Simulation summary

According to r²SCAN, CuGaMnSe$_3$ in Cc, #9 has a magnetic moment per atom of 0.00 μ_B/atom.
According to r²SCAN, the (105) surface of SrPt2Al2 in I4/mmm has a WF of 3.22 eV.
According to r²SCAN, Mo$_7$Nb in P4/mmm, #123 has an electric field gradient V$_{zz}$ at Nb of 0.37 ×10²¹ V/m², an electric field gradient asymmetry η at the niobium nucleus of 0.00, a magnitude of the Nb quadrupole coupling constant of 2.89 MHz and a highest ν$_{NQR}$(Nb) of 0.482 MHz.
According to HSE, AlNaSe$_2$ in I4/mcm, #140 has a calculated energy band gap of 3.21 eV.